BiGeSbO6 [P312] | HSE06 | electronic permittivity: 4.42 | refractive index: 2.10 | birefringence: 0.004 | reflectance below the gap: 0.126 | electronic polarisability: 14.6 Å³ per formula unit
AgScSnS3 [Cmcm] | HSE06 | electronic permittivity: 8.80 | refractive index: 2.97 | birefringence: 0.040 | reflectance below the gap: 0.246 | electronic polarisability: 23.3 Å³ per formula unit